- RhOSe [Pnma, No. 62]: PET-MAD, harmonic, on a structure that the potential relaxed and DFT didn't ratio of the lowest phonon gap's upper edge to its lower (1 if there is no gap) by a learned potential 1.09, zero-point energy by a learned potential 51.4 meV per atom, vibrational entropy at 298 K by a learned potential 70.2 J/(mol K)